{"formula": "NNbS", "sg": "P3m1, No. 156", "xc": "r2SCAN+rVV10", "cell volume V (Z = 1) [Å³]": 49.50}
{"formula": "CdI2-type hafnium(IV) selenide", "xc": "PBE+D3(BJ)", "cell volume V [Å³]": 72.60, "number of atoms in the cell": 3, "volume per atom [Å³]": 24.20}
{"formula": "BaBeHP", "sg": "P3m1, No. 156", "xc": "r2SCAN+D4", "cell volume V (4 atoms) [Å³]": 68.91, "volume per atom [Å³]": 17.23}
{"formula": "NiSi3Y", "sg": "Cmmm, No. 65", "xc": "r²SCAN", "cell volume V [Å³]": 325.0, "number of atoms in the cell": 20, "volume per atom [Å³]": 16.25}
{"formula": "CeTh3", "sg": "Pm-3m, No. 221", "xc": "PBE", "cell volume V (Z = 1) [Å³]": 124.1}
{"formula": "21R-carborundum", "xc": "MEAM (force field)", "cell volume V (hexagonal axes, 42 atoms) [Å³]": 434.8, "volume per atom [Å³]": 10.35}
{"formula": "BrCuSeTe", "sg": "P21/c, No. 14", "xc": "r2SCAN+rVV10", "cell volume V (16 atoms) [Å³]": 426.1, "volume per atom [Å³]": 26.63}
{"formula": "Gd4N5U", "sg": "I4/m, No. 87", "xc": "r²SCAN", "cell volume V (Z = 2) [Å³]": 302.8, "volume per atom [Å³]": 15.14}